DFT results

DFT-r2SCAN predicts that EuRhAl$_{4}$Si$_{2}$ (space group P4/mmm, #123) has a formation energy relative to the convex hull of 0.0 meV/atom, a cohesive energy E$_{c}$ of 4.55 eV/atom, a N(E$_{F}$) of 0.28 per eV per atom, a γ$_{bare}$ of 5.20 mJ/(mol K²) and a crystallographic density D$_{x}$ of 4.86 g/cc.

r2SCAN+rVV10 predicts that AuNb$_{2}$Se$_{6}$ (space group C2/m, #12) has a formation energy relative to the convex hull of 20 meV/atom, a cohesive energy E$_{c}$ of 4.42 eV/atom, a N(E$_{F}$) of 0.34 per eV per atom, a γ$_{bare}$ of 7.20 mJ/(mol K²), a crystallographic density D$_{x}$ of 6.98 g/cc and a SOC-corrected formation energy of -0.698 eV/atom.

DFT-r2SCAN gives TaO2 (space group Pbca) a formation energy relative to the convex hull of 50 meV/atom, a cohesive energy E$_{c}$ of 7.39 eV/atom, a N(E$_{F}$) of 0.05 per eV per atom, a γ$_{bare}$ of 0.36 mJ/(mol K²), a crystallographic density D$_{x}$ of 10.17 g/cc and a SOC-corrected formation energy of -2.835 eV/atom. Experimentally, TaO2 (phase not stated) has a density of 10 g/cm³ (tetragonal).

DFT-r2SCAN predicts that CaPdZn$_{2}$ (space group Cmcm, #63) has a formation energy relative to the convex hull of 24 meV/atom, a cohesive energy E$_{c}$ of 2.80 eV/atom, a N(E$_{F}$) of 0.47 per eV per atom, a γ$_{bare}$ of 4.44 mJ/(mol K²) and a crystallographic density D$_{x}$ of 6.15 g/cc.

PBEsol+DMFT gives Sr$_{2}$NiAl$_{2}$Ga (space group P$\bar{6}$m2, #187) (at the lattice parameters of Sr$_{2}$PdAl$_{2}$Ga) a Sommerfeld coefficient γ of 11.124 mJ/(mol K²).

PBEsol+DMFT gives TiMoCo$_{3}$Pt$_{3}$ (space group P$\bar{4}$m2, #115) (at the lattice parameters of TiMoCo$_{3}$Al$_{3}$) a Sommerfeld coefficient γ of 40.016 mJ/(mol K²).

DFT-r2SCAN predicts that GdLu$_{7}$O$_{12}$ (space group I2$_{1}$2$_{1}$2$_{1}$, #24) has a S$_{vib}$ at 50 K of 34 J/(mol K), a S$_{vib}$ at 100 K of 122 J/(mol K), a S$_{vib}$ at 200 K of 298 J/(mol K), a S$_{vib}$ at 298 K of 444 J/(mol K), a S$_{vib}$ at 600 K of 756 J/(mol K) and a S$_{vib}$ at 1000 K of 1000 J/(mol K).

PBEsol+DMFT gives Hf$_{3}$MoC$_{3}$N (space group Amm2, #38) a Sommerfeld coefficient γ of 8.272 mJ/(mol K²).

DFT-r2SCAN gives ordered ScIn$_{0.8}$Ga$_{0.2}$ (space group P4/mmm, #123) a formation energy relative to the convex hull of 13 meV/atom, a cohesive energy E$_{c}$ of 3.83 eV/atom, a N(E$_{F}$) of 0.55 per eV per atom, a γ$_{bare}$ of 2.58 mJ/(mol K²) and a crystallographic density D$_{x}$ of 5.81 g/cc.

DFT-r2SCAN predicts that CoNi$_{2}$ (space group Immm, #71) has a Cv (T = 50 K) of 9.6 J/(mol K), a Cv (T = 100 K) of 37.2 J/(mol K), a Cv (T = 200 K) of 61.5 J/(mol K), a Cv (T = 298 K) of 68.4 J/(mol K), a Cv (T = 600 K) of 73.2 J/(mol K) and a Cv (T = 1000 K) of 74.1 J/(mol K).

DFT-r2SCAN gives CoCuAs (space group P4/nmm) a formation energy relative to the convex hull of 97 meV/atom, a cohesive energy E$_{c}$ of 3.87 eV/atom, a N(E$_{F}$) of 0.61 per eV per atom, a γ$_{bare}$ of 4.32 mJ/(mol K²) and a crystallographic density D$_{x}$ of 8.35 g/cc.

DFT-r2SCAN gives Ti$_{4}$CoGa (space group P4/mcc, #124) a formation energy relative to the convex hull of 108 meV/atom, a cohesive energy E$_{c}$ of 4.64 eV/atom, a N(E$_{F}$) of 1.17 per eV per atom, a γ$_{bare}$ of 16.56 mJ/(mol K²) and a crystallographic density D$_{x}$ of 5.63 g/cc.